Simulation summary

A La substitutional on Ce in CeFe₂P₂ [I4/mmm] (1 out of 5) was studied in r²SCAN, where its unit cell dimension a equals 3.787 Å, its lattice parameter c equals 10.40 Å, its average distance from the dopant site to its 16 nearest neighbors equals 3.157 Å and its relative change in volume per atom equals 1.639 %.
IrIn₆ [P4/mmm] (pressurized to 3 GPa) was studied in r²SCAN, where its unit cell dimension a equals 4.540 Å, its lattice parameter c equals 7.813 Å, its mass density equals 9.087 g/cm³, its mean NN distance equals 2.874 Å, its shortest In–neighbor distance in the first coordination shell equals 2.740 Å and its longest In–X distance (X = first-shell neighbor) equals 3.284 Å.
Cs₂LiAlCl₆ [Fm3̄m] was studied in HSE, where its unit cell dimension a equals 10.15 Å, its mass density equals 3.252 g/cm³, its mean NN distance equals 2.638 Å, its shortest Al–neighbor distance in the first coordination shell equals 2.353 Å and its longest Al–X distance (X = first-shell neighbor) equals 2.353 Å.
Within r²SCAN, Pt₂Cu₃ [R3̄m] (-2.4% (0001) biaxial strain) is found to have a unit cell dimension a of 2.628 Å, a lattice parameter c of 32.36 Å, a mass density of 14.95 g/cm³, a mean NN distance of 2.574 Å, a shortest Pt–neighbor distance in the first coordination shell of 2.628 Å and a longest Pt–X distance (X = first-shell neighbor) of 2.681 Å.
Within BEEF-vdW, YAB (YAl₃(BO₃)₄) is found to have a unit cell dimension a of 9.363 Å and a lattice parameter c of 7.330 Å. In the lab, it shows a = 9.295 Å.
Within r²SCAN, a Nb substitutional on Ti in TiTa₅Al₂C₄ [P3m1] (1 out of 4) is found to have a unit cell dimension a of 3.096 Å, a lattice parameter c of 19.04 Å, an average distance from the dopant site to its 3 nearest neighbors of 2.158 Å and a relative change in volume per atom of 0.131 %.
A Mo substitutional on Zn in ZnO (1 out of 18) was studied in r²SCAN, where its unit cell dimension a equals 3.273 Å, its lattice parameter c equals 5.236 Å, its average distance from the dopant site to its 4 nearest neighbors equals 1.976 Å and its relative change in volume per atom equals 2.844 %.
Within HSE, a Ba substitutional on Ra in RaZnPF [P4/nmm] (12.5% Ba-doped) is found to have a unit cell dimension a of 4.209 Å, a lattice parameter c of 9.750 Å, an average distance from the dopant site to its 4 nearest neighbors of 2.624 Å and a relative change in volume per atom of -0.676 %.